When Ba₂Au₁₇ in No. 166 is calculated with r2SCAN, the highest Γ-point phonon frequency without LO–TO splitting is 166 cm^-1, the lowest optical phonon frequency is 27 cm^-1 and the vibrational frequency of barium moving in phase with its own copies is 88.1 cm^-1.